| Crystal | Symmetry | Method | Result | measured |
|---|---|---|---|---|
| CsMgFe2I8 | P1, no. 1 | r²SCAN+U+rVV10 | energy above the hull (EAH) 68 meV/atom; theoretical density 4.57 g/cc; E_form (SOC) -0.754 eV/atom | - |
| FeSbO2F2 | C2/c, no. 15 | r²SCAN+U | energy above the hull (EAH) 0.0 meV/atom; theoretical density 5.17 g/cc; E_form (SOC) -2.069 eV/atom | - |
| PbCo2(HPO3)3 | Cm | r²SCAN+U | energy above the hull (EAH) 14 meV/atom; theoretical density 4.50 g/cc; E_form (SOC) -1.689 eV/atom | - |
| FrRhH4 | C2/c, no. 15 | DFT-r2SCAN | energy above the hull (EAH) 47 meV/atom; theoretical density 5.24 g/cc; E_form (SOC) -0.207 eV/atom | - |
| Li2InIO6 | R3 | DFT-r2SCAN | energy above the hull (EAH) 0.0 meV/atom; cohesive energy of the solid 3.74 eV/atom; theoretical density 5.50 g/cc; E_form (SOC) -1.343 eV/atom | - |
| Cu(SCN)2 | P-1, no. 2 | r²SCAN+rVV10 | energy above the hull (EAH) 341 meV/atom; cohesive energy of the solid 4.81 eV/atom; theoretical density 2.55 g/cc | density = 2.356 g/cm³ |
| Ag2(NH3)(N5)2 | P2_1/c, no. 14 | DFT-r2SCAN | energy above the hull (EAH) 390 meV/atom; cohesive energy of the solid 3.79 eV/atom; theoretical density 3.21 g/cc | - |
| Cu3(PO4)2 | R3 | DFT-r2SCAN | energy above the hull (EAH) 86 meV/atom; cohesive energy of the solid 4.75 eV/atom; theoretical density 4.11 g/cc | - |
| Li2AgPbCl6 | C2/c, no. 15 | r²SCAN+rVV10 | energy above the hull (EAH) 43 meV/atom; cohesive energy of the solid 3.16 eV/atom; theoretical density 3.90 g/cc; E_form (SOC) -1.386 eV/atom | - |
| Bi2NiMnO6 | C2/c, no. 15 | r²SCAN+U | energy above the hull (EAH) 15 meV/atom; theoretical density 8.87 g/cc; E_form (SOC) -1.405 eV/atom | - |
| Rh2MnGa | Fm-3m, no. 225 | DFT-r2SCAN | energy above the hull (EAH) 0.0 meV/atom; theoretical density 10.04 g/cc | - |
| Ba2PbUO6 | Fm-3m, no. 225 | DFT-r2SCAN | energy above the hull (EAH) 115 meV/atom; cohesive energy of the solid 5.77 eV/atom; theoretical density 7.53 g/cc; E_form (SOC) -2.829 eV/atom | - |
| Ca3Si2P4 | P2_1/c, no. 14 | DFT-r2SCAN | energy above the hull (EAH) 0.0 meV/atom; cohesive energy of the solid 4.28 eV/atom; theoretical density 2.53 g/cc | - |
| Cs2PuCl5 | Pnma, no. 62 | r²SCAN+U | energy above the hull (EAH) 1 meV/atom; theoretical density 3.98 g/cc | - |
| PbSb4S7 | P2_1/m, no. 11 | r²SCAN+rVV10 | energy above the hull (EAH) 9 meV/atom; cohesive energy of the solid 3.36 eV/atom; theoretical density 5.08 g/cc; E_form (SOC) -0.348 eV/atom | - |
| Rb4Co2S5 | P-1, no. 2 | r²SCAN+rVV10 | energy above the hull (EAH) 12 meV/atom; cohesive energy of the solid 3.58 eV/atom; theoretical density 3.41 g/cc | - |